Calculated properties

1. CIn₂OTi₄ [P-3m1]: SOGGA density of states within about 0.2 eV of the Fermi energy 0.540 states/eV per atom
2. CuPtTaZn [F-43m]: GAM density of states within about 0.2 eV of the Fermi energy 0.321 states/eV per atom, ⟨v_F⟩ 2.701 10⁵ m/s
3. Ag₂MgS₄Sb [I-42m], lattice fixed to that of MgCu₂SbS₄: HSE density of states within about 0.2 eV of the Fermi energy 0.301 states/eV per atom
4. InTi₃ [I4/mmm], +2% [001] uniaxial strain, lateral dimensions fixed: LDA density of states within about 0.2 eV of the Fermi energy 0.958 states/eV per atom, ⟨v_F⟩ 2.484 10⁵ m/s, strain energy E_s 2.508 meV per atom, uniaxial stress (+ tensile, − compressive) 3.623 GPa
5. AuCNb₂ [P6₃/mmc], ε_biax = +2% in the (11-20) plane: MS-B86bl density of states within about 0.2 eV of the Fermi energy 0.527 states/eV per atom
6. Fe2Ni [Immm], +2% biaxial strain in the (010) plane, other dimensions held: BEEF-vdW density of states within about 0.2 eV of the Fermi energy 0.806 states/eV per atom, ⟨v_F⟩ 3.188 10⁵ m/s, DOS spin polarization near E_F -63.87 %, maximum atom-resolved spin moment 2.629 μ_B
7. AgCuGa2 [Pmm2]: r²SCAN density of states within about 0.2 eV of the Fermi energy 0.248 states/eV per atom, ⟨v_F⟩ 9.213 10⁵ m/s, polarization-averaged intraband plasma energy 7.086 eV, ρ_0λ averaged over transport directions 10.99 10⁻¹⁶ Ω m²
8. BiHf₆In [Pm-3], lattice fixed to that of Ti₆InBi: AM05 density of states within about 0.2 eV of the Fermi energy 1.029 states/eV per atom
9. CuAl2-type FeGe₂: LDA density of states within about 0.2 eV of the Fermi energy 0.639 states/eV per atom, DOS spin polarization near E_F -40.76 %, maximum atom-resolved spin moment 0.934 μ_B; vs measured: ordered moment 1 μB (for Fe, 4.2 K, approximate)
10. Ge₂Y [I4₁/amd]: GAM density of states within about 0.2 eV of the Fermi energy 0.401 states/eV per atom
11. N₄Nb₃Zr₃ [R32]: optB88-vdW density of states within about 0.2 eV of the Fermi energy 0.526 states/eV per atom
12. Cr₃Ge [Fm-3m], ε_biax = +0.5% in the (111) plane: GGA-PBEsol density of states within about 0.2 eV of the Fermi energy 0.874 states/eV per atom, ⟨v_F⟩ 2.202 10⁵ m/s, DOS spin polarization near E_F -41.63 %, maximum atom-resolved spin moment 1.383 μ_B, magnetocrystalline anisotropy energy (positive for an easy axis) 0.001 meV per atom, magneto-crystalline anisotropy energy (MAE) per volume (positive values favour an easy axis) 0.007 MJ/m³
13. Ti2InGa [P4/mmm], on the lattice of Ti2InAl: HSE density of states within about 0.2 eV of the Fermi energy 0.499 states/eV per atom, ⟨v_F⟩ 4.321 10⁵ m/s
14. Mn₃Mo₂Si [R-3m]: PBEsol+SOC density of states within about 0.2 eV of the Fermi energy 1.112 states/eV per atom, maximum atom-resolved spin moment 1.287 μ_B, max. abs. orbital moment on a single atom 0.012 μ_B
15. Ag₂Pd₃Pt [P2₁/m], (1 0 0)-oriented surface, 7.9 Å thin film: vdW-DF-C09 density of states within about 0.2 eV of the Fermi energy 1.139 states/eV per atom
16. Al₂Co₃Cu [P4mm], (1 1 0)-oriented surface, 5.9 Å thin film: r²SCAN density of states within about 0.2 eV of the Fermi energy 0.621 states/eV per atom, DOS spin polarization near E_F -52.08 %, maximum atom-resolved spin moment 1.753 μ_B